First-principles data

* double perovskite Ba$_2$CaTeO$_6$, hydrogen interstitial defect: HSE06 trap level E$_t$ − E$_v$ (+/-) 3.87 eV, trap depth E$_c$ − E$_t$ (+/-) 1.36 eV
* monoclinic HfO$_2$ [P2$_1$/c, #14], pair made of a fluorine substitutional on oxygen and a strontium substitutional on hafnium: r2SCAN (remark: at or just beyond a band edge in HSE06) trap level E$_t$ − E$_v$ (-/2-) 4.91 eV
* NaYRuH6 [F-43m], Y on Ru's site: r2SCAN with HSE06 band edges (remark: further charges may be stable) trap level E$_t$ − E$_v$ (+/0) 3.24 eV, trap depth E$_c$ − E$_t$ (+/0) 0.71 eV
* Cs2CdSn3Se8 [P212121], Ba on Cs's site, site 4a at 0.24 0.18 0.16: HSE06 (remark: further charges may be stable) trap level E$_t$ − E$_v$ (+/0) 1.98 eV, trap depth E$_c$ − E$_t$ (+/0) 0.04 eV
* monoclinic perovskite BiScO$_3$, tin substitutional on bismuth: DD-RSH-CAM trap level E$_t$ − E$_v$ (+/-) 2.78 eV, trap depth E$_c$ − E$_t$ (+/-) 1.71 eV
* In1 Sc1 Se2 [R3m, #160], zirconium substitutional on scandium: r2SCAN+rVV10 with HSE06 band edges trap level E$_t$ − E$_v$ (+/0) 0.39 eV, trap depth E$_c$ − E$_t$ (+/0) 0.00 eV
* perovskite SrHfS$_3$, interstitial sulfur: r2SCAN with HSE06 band edges (remark: further charges may be stable) trap level E$_t$ − E$_v$ (4+/2+) 0.23 eV, trap depth E$_c$ − E$_t$ (4+/2+) 2.09 eV, trap level E$_t$ − E$_v$ (2+/0) 0.62 eV, trap depth E$_c$ − E$_t$ (2+/0) 1.70 eV, trap level E$_t$ − E$_v$ (0/2-) 2.19 eV, trap depth E$_c$ − E$_t$ (0/2-) 0.13 eV
* S1 Se1 Si1 [C2/m, #12], hydrogen interstitial defect: HSE06 trap level E$_t$ − E$_v$ (+/-) 1.85 eV, trap depth E$_c$ − E$_t$ (+/-) 1.29 eV
* La4 N2 Se3 [C2/c, #15], interstitial selenium: r2SCAN+rVV10 with HSE06 band edges trap level E$_t$ − E$_v$ (2+/0) 0.78 eV, trap depth E$_c$ − E$_t$ (2+/0) 1.61 eV, trap level E$_t$ − E$_v$ (0/2-) 1.66 eV, trap depth E$_c$ − E$_t$ (0/2-) 0.73 eV
* BaY2Te4 [Pnma], Y vacancy, site 4c at 0.06 0.25 0.39: r2SCAN+rVV10 with HSE06 band edges (remark: further charges may be stable) trap level E$_t$ − E$_v$ (+/-) 0.37 eV, trap depth E$_c$ − E$_t$ (+/-) 1.04 eV, trap level E$_t$ − E$_v$ (2-/3-) 0.67 eV, trap depth E$_c$ − E$_t$ (2-/3-) 0.74 eV
* alpha-Al$_2$O$_3$, pair made of a chlorine substitutional on oxygen and a zirconium substitutional on aluminum: PBE0 (remark: Cl_O–Zr_Al(-2) has rearranged away from the named sites; the host may rearrange around Cl_O–Zr_Al(-2); some electrons of Cl_O–Zr_Al(-3) may be the host's own) trap level E$_t$ − E$_v$ (2-/3-) 8.47 eV
* ordered Mg$_{0.5}$Cd$_{0.25}$Zn$_{0.25}$Se [I$\bar{4}$2m, #121], hydrogen interstitial defect: HSE06 trap level E$_t$ − E$_v$ (+/-) 1.88 eV, trap depth E$_c$ − E$_t$ (+/-) 0.84 eV
* Ca(SCN)2 [C2/c], Ca vacancy: HSE06 trap level E$_t$ − E$_v$ (0/-) 1.03 eV, trap depth E$_c$ − E$_t$ (0/-) 3.57 eV, trap level E$_t$ − E$_v$ (-/2-) 1.21 eV, trap depth E$_c$ − E$_t$ (-/2-) 3.38 eV
* Ca1 Cd1 Se4 Sn2 [P2/m, #10], lithium substitutional on calcium: r2SCAN+rVV10 with HSE06 band edges trap level E$_t$ − E$_v$ (0/-) 0.00 eV, trap depth E$_c$ − E$_t$ (0/-) 0.27 eV
* Be1 Hg1 Se2 [I$\bar{4}$2d, #122], aluminum substitutional on beryllium: r2SCAN with HSE06 band edges trap level E$_t$ − E$_v$ (+/0) 1.85 eV, trap depth E$_c$ − E$_t$ (+/0) 0.01 eV
* GaAl7N8 [Cm], N vacancy, site 4b at 0.15 0.25 0.17: r2SCAN with HSE06 band edges trap level E$_t$ − E$_v$ (3+/2+) 0.76 eV, trap depth E$_c$ − E$_t$ (3+/2+) 4.47 eV, trap level E$_t$ − E$_v$ (2+/+) 0.85 eV, trap depth E$_c$ − E$_t$ (2+/+) 4.38 eV, trap level E$_t$ − E$_v$ (+/0) 4.00 eV, trap depth E$_c$ − E$_t$ (+/0) 1.22 eV
* stannite Cu2ZnSiTe4 [I-42m], Cu vacancy: HSE06 trap level E$_t$ − E$_v$ (0/-) 0.04 eV, trap depth E$_c$ − E$_t$ (0/-) 1.10 eV
* As1 Mg1 P1 Sn1 [I2$_1$2$_1$2$_1$, #24], antimony substitutional on tin: r2SCAN+rVV10 with HSE06 band edges trap level E$_t$ − E$_v$ (+/0) 1.32 eV, trap depth E$_c$ − E$_t$ (+/0) 0.39 eV, trap level E$_t$ − E$_v$ (0/-) 1.70 eV, trap depth E$_c$ − E$_t$ (0/-) 0.01 eV
* Al2 Cs3 Sb3 [P2$_1$/m, #11], magnesium substitutional on aluminum: r2SCAN+rVV10 with HSE06 band edges (remark: further charges may be stable) trap level E$_t$ − E$_v$ (0/-) 0.25 eV, trap depth E$_c$ − E$_t$ (0/-) 1.01 eV
* Cd2 O17 P6 [P2$_1$/c, #14], interstitial cadmium: HSE06 (remark: further charges may be stable; By its imaginary polar vibration the perfect crystal would distort at 0 K, and these numbers are for the undistorted form) trap level E$_t$ − E$_v$ (2+/+) 4.11 eV, trap depth E$_c$ − E$_t$ (2+/+) 2.33 eV, trap level E$_t$ − E$_v$ (+/0) 4.13 eV, trap depth E$_c$ − E$_t$ (+/0) 2.32 eV
* Ag1 K2 S4 Sb1 [Pnn2, #34], samarium substitutional on silver: HSE06 (remark: 4f levels left out) trap level E$_t$ − E$_v$ (2+/0) 0.96 eV, trap depth E$_c$ − E$_t$ (2+/0) 1.24 eV
* defect-spinel Al$_2$S$_3$, sulfur on the aluminum site, Wyck. 16h, x/a = 0, y/b = 0.02, z/c = 0.67: HSE06 trap level E$_t$ − E$_v$ (+/0) 0.88 eV, trap depth E$_c$ − E$_t$ (+/0) 1.71 eV, trap level E$_t$ − E$_v$ (0/-) 1.20 eV, trap depth E$_c$ − E$_t$ (0/-) 1.38 eV
* B2 Cd2 O5 [P$\bar{1}$, #2], missing cadmium atom, 2i site at (0.23, 0.35, 0.09): HSE06 trap level E$_t$ − E$_v$ (0/2-) 1.37 eV, trap depth E$_c$ − E$_t$ (0/2-) 2.99 eV
* HfTiO4 [I41/a], N on O's site: r2SCAN with HSE06 band edges (remark: further charges may be stable) trap level E$_t$ − E$_v$ (3+/2+) 1.50 eV, trap depth E$_c$ − E$_t$ (3+/2+) 3.47 eV, trap level E$_t$ − E$_v$ (2+/-) 1.79 eV, trap depth E$_c$ − E$_t$ (2+/-) 3.18 eV